## double perovskite Ca₃WO₆
DFT (PBEsol) results
wavenumber of the lowest-lying optical phonon at the Brillouin zone centre (negative if imaginary): 73.08 cm^-1
one-third of the trace of the high-frequency dielectric tensor: 4.424
long-wavelength refractive index n_∞ averaged over polarisation directions: 2.103

## TiRu₄Pt intermetallic [F-43m, #216]
DFT (r2SCAN) results
wavenumber of the lowest-lying optical phonon at the Brillouin zone centre (negative if imaginary): -106.7 cm^-1